First-principles data

According to PBEsol+D3(BJ), Na2In (space group I4/mcm, tetragonal) (remark: doubtful) has a DOS within ~0.2 eV of E_F of 0.378 states/eV per atom. At the PBEsol level, infinite-layer CaCuO2 (under 10 GPa pressure) shows a DOS within ~0.2 eV of E_F of 0.170 states/eV per atom, an average electron speed at the Fermi level of 6.801 10⁵ m/s, a polarization-averaged intraband plasma energy of 4.521 eV, a ħω_p,ab of 5.513 eV, an intraband plasma frequency ω_p (E ∥ c) of 0.734 eV and a directionally averaged resistivity–mean free path product of 17.26 10⁻¹⁶ Ω m². At the LDA level, the (0001) facet of corundum-type Ti2O3 (space group R-3c, rhombohedral) (film 9.3 angstroms in thickness) shows a DOS within ~0.2 eV of E_F of 1.012 states/eV per atom. According to MS2, LaHg2 (space group P6/mmm, hexagonal) has a DOS within ~0.2 eV of E_F of 0.709 states/eV per atom and an average electron speed at the Fermi level of 5.480 10⁵ m/s.